Computed values

rhombohedral ordered In₀.₅Al₁.₅O₃ in R3, no. 146 / GGA-PBEsol / cell volume (hexagonal axes, 30 atoms) 286.1 Å³
rhombohedral GaCrB₂O₆ in R-3, no. 148 / r2SCAN+U / cell volume (hexagonal axes) 258.9 Å³ / number of formula units Z 3
monoclinic Al₂InAs₂Sb in Cm, no. 8 / r²SCAN / cell volume 319.9 Å³ / number of atoms in the cell 12
monoclinic ZrCu₂Se₃ in P2₁/m, no. 11 / rev-vdW-DF2 / cell volume 257.8 Å³ / number of formula units Z 2